Calculated properties

With r²SCAN, we obtain for Ca2Ag2In (space group Immm, orthorhombic) a daylight through a 10 nm film of 42 %, a width of hyperbolic range of 0.00 eV and a mean interband ε2 from 800 to 2500 nm of 46.
With r²SCAN, we obtain for Mg3Ir3Zn2B (space group P-62m, hexagonal) a daylight through a 10 nm film of 28 %, a width of hyperbolic range of 0.00 eV and a mean interband ε2 from 800 to 2500 nm of 23.
Calculations on SrMgAg2 (space group P63/mmc, hexagonal) with r²SCAN yield a daylight through a 10 nm film of 52 %, a width of hyperbolic range of 0.00 eV and a mean interband ε2 from 800 to 2500 nm of 26.
With r²SCAN, we obtain for LaY2ScS4 (space group P2/m, monoclinic) a daylight through a 10 nm film of 76 %, a width of hyperbolic range of 0.00 eV and a mean interband ε2 from 800 to 2500 nm of 4.3.